Computed values

compound; space group; theory; long-wavelength index of refraction; ε∞; index of refraction n for 589 nm light; long-wavelength refractive-index anisotropy; Δn at 589 nm; direct absorption onset at α = 1 μm⁻¹ [eV]
PbSbO2At; #63; r2SCAN shifted to the HSE06 gap + spin-orbit coupling; 2.74; 7.52; 3.18; 0.219; 0.366; 1.87
BiRhO3; #161; r2SCAN shifted to the HSE06 gap; 3.01; 9.03; 3.47; 0.134; 0.244; 2.40